DFT results

r2SCAN meta-GGA predicts that Re7W2Zr4 [No. 166] has a V/N of 17.3 Å³/atom. r2SCAN meta-GGA predicts that As2Ca2Mn [No. 36] (at T = 300 K) has a κL along a of 3.8 W/m-K, a lattice thermal conductivity κl in the b direction of 2.3 W/m-K and a lattice thermal conductivity κl in the c direction of 3.0 W/m-K. RPBE gives CaC2-type C2Lu [No. 139] a formation energy from the elements of -0.12 eV/atom. In experiments on it, the formation enthalpy is -117 kJ/mol (298 K). r2SCAN meta-GGA gives Li2PdP2O7 [Imma] an εs of 4.9. r2SCAN+rVV10 gives C11H12ClF3N2O2RuS [P-1] a 2p orbital population per N atom (occupied states) of 3.7, a N 2p-band center vs. VBM (occupied states) of -4.53 eV, a 1s orbital population per H atom (occupied states) of 0.7, a H 1s-band center vs. VBM (occupied states) of -6.03 eV, a 4d orbital population per Ru atom (occupied states) of 6.6 and a Ru 4d-band center vs. VBM (occupied states) of -1.78 eV. r2SCAN+rVV10 predicts that YZn(100) (Pm-3m)/CdTe(110) (F-43m) (remark: this method failed a lab check: work of separation) has an ideal work of separation of 1.85 J/m². MACE-MPA-0 (machine-learned potential) predicts that Cd3HfRh8 [No. 156] (remark: without LO-TO splitting) has a highest phonon wavenumber at q = 0 (without LO–TO splitting) of 277 cm-1. r2SCAN meta-GGA predicts that B2InIr5Sc2 [No. 127] has a computed band gap with SOC of 0.00 eV. HSE06 hybrid DFT predicts that InSc2Zn [No. 225] has a V/N of 20.7 Å³/atom. r2SCAN+rVV10 with HSE06 band edges predicts that a missing Mg atom in CdMg2Te3 [No. 9] (Wyckoff site 4a, x = 0, y = 0.08, z = 0) (remark: further charges may be stable) has a spectral width of the emission at T = 300 K (e⁻ capture, initial q = -1) of 0.33 eV. r2SCAN meta-GGA predicts that N5Sc8 [No. 166] has a plasma frequency of 3.1 eV, a root-mean-square Fermi velocity of 0.33 ×10⁶ m/s, a spin-summed density of states at the Fermi energy of 0.49 per eV per atom, an electron-phonon coupling parameter λep of 0.32, an electron–phonon transport coupling constant λtr of 0.35 and a median phonon energy weighted by α_tr²F(ω)/ω of 34 meV. r2SCAN meta-GGA predicts that ordered Mg0.25Cd0.25Zn0.5S [No. 121] has a maximum Pockels coefficient r_max of 2.01 pm/V, a maximum electro-optic figure of merit n³r of 22.3 pm/V and a largest n³r divided by the dielectric constant along the field of 2.75 pm/V.